Simulation summary

- C24H28B2N4Ni [P-1]: r²SCAN+rVV10 electrons per atom (filled shells, B 2p) 2.0, band centre from the valence band top (filled shells, B 2p) -3.27 eV, electrons per atom (filled shells, C 2p) 2.9, band centre from the valence band top (filled shells, C 2p) -5.22 eV